A (1 0 1) slab of stannite CuZn2GaSe4 in I-42m (outermost layer half a layer of Cu, subsurface Se, from the bulk band edges) was studied in HSE06, where its surface ionization energy equals 5.82 eV.
A (0 1 0) slab of monoclinic InGa2P2Sb in Cm (thickness t = 4.1 Å) was studied in r2SCAN+D4+SOC, where its surface ionization energy equals 5.46 eV.